Q: What does r²SCAN give for TaV2 (space group P63/mmc)?
A: The unit-cell volume is 178.8 Å³, the number of atoms in the cell is 12 and the volume per atom is 14.90 Å³.

Task: estimate the r2SCAN+rVV10 result for monoclinic Cu1 Pt1 Se4 (space group C2/m).
Answer: conventional cell volume 231.7 Å³ and number of atoms in the cell 12